formula  space group  method  result
DyRh₂Sn  Fm3̄m, cubic  DFT (r2SCAN)  cell volume 288.0 Å³; number of formula units Z 4
La5Zn2Sn5  C2/m  DFT (r2SCAN)  cell volume 704.4 Å³; number of atoms in the cell 24